At the HSE06 level, Fe2Ti2O7 (C2/m) shows a highest vibration at Γ, without the longitudinal shift, in HSE06 of 921 cm⁻¹, a scattering efficiency of the strongest Raman line above 50 cm⁻¹ in HSE06 of 260.2 10⁻⁹ per cm and steradian, a scattering efficiency of all the Raman lines above 50 cm⁻¹, longitudinal ones aside, in HSE06 of 1840.7 10⁻⁹ per cm and steradian and a share of the strongest Raman line in the spectrum's area, in HSE06 of 14 %.